First-principles data

With r²SCAN, we obtain for Hg7P6Br4 [P21/c] a C46 of 0.8 GPa.

With r²SCAN, we obtain for Pb3(AsO4)2 [P21/c] a C46 of -1.0 GPa.

Calculations on ThCr4Al8 [I4/mmm] with r²SCAN yield a C11 of 238 GPa, a C12 of 31.2 GPa, a C13 of 41.3 GPa, a C33 of 187 GPa, a C44 of 84.5 GPa and a C66 of 74.0 GPa.

Calculations on Zr3PtS [Cmcm] with r²SCAN yield a C11 of 201 GPa, a C12 of 121 GPa, a C13 of 107 GPa, a C22 of 174 GPa, a C23 of 102 GPa and a C33 of 246 GPa.

With r²SCAN, we obtain for CuZnGaSe3 [Cm] a C46 of -8.9 GPa.

Calculations on TaNbCu2Al2 [Amm2] with r²SCAN yield a C44 of 106 GPa, a C55 of 104 GPa and a C66 of 108 GPa.

With r2SCAN+rVV10, we obtain for Ti2TaSe6 [P-31m] a C11 of 134 GPa, a C12 of 28.8 GPa, a C13 of 11.4 GPa, a C33 of 44.0 GPa, a C44 of 14.4 GPa and a C15 of 4.6 GPa.

With r²SCAN, we obtain for Tl2Re3S6 [C2/c] a C44 of 29.2 GPa, a C55 of 13.5 GPa, a C66 of 23.5 GPa, a C15 of 4.7 GPa, a C25 of -3.6 GPa and a C35 of -2.1 GPa.

Calculations on C10H6CuN6O8 [P-1] with r2SCAN+rVV10 yield a C45 of 3.3 GPa, a C46 of -3.3 GPa and a C56 of 3.2 GPa.

With r²SCAN, we obtain for TiSnO4 [Cm] a C46 of 36.0 GPa.

Calculations on TbAl2Si2 [P-3m1] with r²SCAN yield a C11 of 141 GPa, a C12 of 51.7 GPa, a C13 of 57.9 GPa, a C33 of 141 GPa, a C44 of 59.0 GPa and a C14 of 17.1 GPa.

Calculations on Sc2Ru3Al [Cmmm] with r²SCAN yield a C44 of 67.2 GPa, a C55 of 66.6 GPa and a C66 of 82.6 GPa.

Calculations on WPt3 [Pmmn] with r²SCAN yield a C11 of 503 GPa, a C12 of 192 GPa, a C13 of 216 GPa, a C22 of 525 GPa, a C23 of 218 GPa and a C33 of 481 GPa.

With r²SCAN, we obtain for Zr6FeZn5 [Immm] a C11 of 186 GPa, a C12 of 94.7 GPa, a C13 of 55.4 GPa, a C22 of 147 GPa, a C23 of 93.4 GPa and a C33 of 185 GPa.

With r²SCAN, we obtain for La2Sc2CSb2 [I4/mmm] a C11 of 151 GPa, a C12 of 49.3 GPa, a C13 of 36.0 GPa, a C33 of 129 GPa, a C44 of 27.7 GPa and a C66 of 85.5 GPa.

With r²SCAN, we obtain for NaI3O8 [P-4] a C16 of -0.8 GPa.